Computed values

1. amorphous Si80Sc20 oxynitride with 30% N: HSE (remark: a learned potential made the glass) theoretical gap with tail states 4.306 eV